Calculated properties

VZr (#129) was studied in DFT-HSE06, where its unit cell volume equals 72.78 Å³ and its number of atoms in the cell equals 4. Within PET-OMat-S (machine-learned potential), BiAg₃S₂Te₂ (#5) is found to have a unit cell volume of 476.9 Å³, a number of atoms in the cell of 16 and a volume per atom of 29.81 Å³.